Simulation summary

Q: What does optB88-vdW give for CaZn (P4/mmm)?
A: The unit cell volume (Z = 1) is 45.97 Å³.

Task: estimate the WC result for Ti2CSn MAX phase.
Answer: unit cell volume (Z = 2) 117.6 Å³

Task: estimate the PBE result for WZ gallium arsenide.
Answer: unit cell volume (Z = 2) 96.91 Å³

Task: estimate the GFN1-xTB (tight binding) result for ordered Ge0.375Si0.625 (P3m1, No. 156).
Answer: unit cell volume 182.3 Å³ and number of atoms in the cell 8

Task: estimate the PBE+U result for CrMg2P2O9 (Iba2, No. 45).
Answer: unit cell volume (56 atoms) 742.6 Å³ and volume per atom 13.26 Å³

Q: What does r2SCAN give for calcium titanate (CaTiO3) (R-3, No. 148)?
A: The unit cell volume (hexagonal axes) is 363.0 Å³, the number of formula units Z is 6 and the volume per atom is 12.10 Å³.

Task: estimate the N12 result for AlMnMg (Pmmm, No. 47).
Answer: unit cell volume (Z = 1) 51.98 Å³

Task: estimate the PBEsol result for AlRuTa (P-62m, No. 189).
Answer: unit cell volume 137.6 Å³ and number of formula units Z 3

Q: What does PBEsol give for rhombohedral antimony?
A: The unit cell volume (hexagonal axes) is 179.2 Å³, the number of atoms in the cell is 6 and the volume per atom is 29.86 Å³.

Task: estimate the GAM result for Ni4Sc8Zn3Li (I4/mmm, No. 139).
Answer: unit cell volume 578.5 Å³ and number of formula units Z 2

Task: estimate the SevenNet-l3i5 (machine-learned potential) result for wurtzite gallium phosphide (P63mc, No. 186).
Answer: unit cell volume 83.68 Å³ and number of atoms in the cell 4

Q: What does MACE-MPA-0 (machine-learned potential) give for PtNiPd6Ge4Si4 (Cm, No. 8)?
A: The unit cell volume is 489.2 Å³ and the number of atoms in the cell is 32.

Q: What does PBEsol give for Fe3PtN (Pm-3m)?
A: The unit cell volume (5 atoms) is 54.92 Å³.

Q: What does r2SCAN give for calcite-type ScBO3 (R-3c)?
A: The unit cell volume (hexagonal axes, 30 atoms) is 300.6 Å³.

Task: estimate the PET-OMat (a learned potential that was trained on PBE), at its own relaxed structure and not DFT's result for B1 magnesium sulfide.
Answer: unit cell volume (8 atoms) 142.7 Å³

Task: estimate the r2SCAN result for AlIrTi (P-62m, No. 189).
Answer: unit cell volume 135.8 Å³, number of formula units Z 3 and volume per atom 15.09 Å³

Task: estimate the PBE result for TaZrC2 (P-3m1, No. 164).
Answer: unit cell volume (Z = 3) 144.8 Å³

Task: estimate the r2SCAN result for Pd2YSi2 (I4/mmm, No. 139).
Answer: unit cell volume 169.7 Å³, number of atoms in the cell 10 and volume per atom 16.97 Å³

Task: estimate the PBE result for In3Pd2 (P-3m1, No. 164).
Answer: unit cell volume 103.4 Å³ and number of atoms in the cell 5

Task: estimate the PBEsol result for diiron carbide (Fe2C) (I4/mcm, No. 140).
Answer: unit cell volume 102.5 Å³ and number of formula units Z 4

Q: What does r2SCAN give for Lu2Sr3Si3O12 (Ia-3d, No. 230)?
A: The unit cell volume (Z = 8) is 2080 Å³ and the volume per atom is 13.00 Å³.

Task: estimate the PBEsol result for CaMg3Se4 (Pm-3m).
Answer: unit cell volume (8 atoms) 173.4 Å³

Q: What does r²SCAN+D3(BJ) give for Sc3In2GaN6 (R3)?
A: The unit cell volume (hexagonal axes, 36 atoms) is 503.7 Å³.

Task: estimate the HSEsol result for Al5Pd (I4/mcm, No. 140).
Answer: unit cell volume (24 atoms) 397.6 Å³